Simulation summary

Within OFR2, CaMnF6 (Fm-3m) (remark: doubtful) is found to have a conduction-band effective mass of 4.95 mₑ. Within DFT (LDA), C10H11NTe (P-1) (at 2 GPa) is found to have a conduction-band effective mass of 1.67 mₑ.